WC gives rhombohedral lanthanum yttrium oxide (R3̄, No. 148) a conventional cell volume (hexagonal axes, 30 atoms) of 473.3 Å³.
DFT-PBE predicts that hexagonal barium calcium titanium oxide BaCaTi₂O₆ (P6̄m2, No. 187) has a unit cell volume of 140.9 Å³ and a number of formula units Z of 1.
DFT-PBE gives orthorhombic tantalum iron germanide TaFeGe (Pnma, No. 62) a conventional cell volume (Z = 4) of 170.9 Å³ and a volume per atom of 14.24 Å³.
PET-MAD-S 1.6 (machine-learned potential) predicts that rhombohedral zinc mercury telluride Zn₃Hg₂Te₅ (R3m, No. 160) has a unit-cell volume (hexagonal axes) of 936.4 Å³ and a number of formula units Z of 3.
DFT-PBEsol predicts that hexagonal molybdenum indium carbide Mo₂In₂C (P6₃/mmc, No. 194) has a volume of the conventional unit cell (10 atoms) of 162.8 Å³ and a volume per atom of 16.28 Å³.
DFT (LDA) gives Janus SnSSe (P3m1, No. 156) a volume of the unit cell of 69.71 Å³, a number of atoms in the cell of 3 and a volume per atom of 23.24 Å³.
DFT-PBEsol predicts that cubic intermetallic NdCu₄Hg (F4̄3m, No. 216) has a conventional cell volume of 373.2 Å³ and a number of formula units Z of 4.
GAM gives triclinic CuAgHgSnS₂Se₂ (P1, No. 1) a unit cell volume of 432.3 Å³, a number of formula units Z of 2 and a volume per atom of 27.02 Å³.